Simulation summary

With PET-OMAD-S (machine-learned potential), we obtain for antiperovskite OSnSr3 (space group Pm-3m) a B0 of 48 GPa.
Calculations on InIr2La2 (space group P4/mbm) with r²SCAN yield a B0 of 88 GPa.
With r²SCAN, we obtain for TaWC (space group P3m1) a B0 of 300 GPa.
With PBEsol, we obtain for Al3Cu (space group R-3m) a B0 of 97 GPa.
With PBEsol, we obtain for AlBP2 (space group R3m) a B0 of 108 GPa.
Calculations on NbRu2Sb2Ta (space group P-4m2) with PET-OMAD-S (machine-learned potential) yield a B0 of 178 GPa.
With PBEsol, we obtain for BaP2Pd2 (space group I4/mmm) a B0 of 109 GPa.
Measurements on CaS (Fm-3m) find a bulk modulus of 64 GPa. Calculations on oldhamite (calcium sulfide) with PBEsol yield a B0 of 62 GPa.
Calculations on ScAl2N3 (space group I-4m2) with SevenNet-0 (machine-learned potential) yield a B0 of 186 GPa.
Calculations on CsCl-type AlIr with PBEsol yield a B0 of 248 GPa.
In experiments on ZnSe (F-43m), the bulk modulus is 61.8 GPa. Calculations on wurtzite zinc selenide (space group P63mc) with PBEsol yield a B0 of 66 GPa.
Calculations on ThNi2B6 (space group Immm) with r²SCAN yield a B0 of 232 GPa.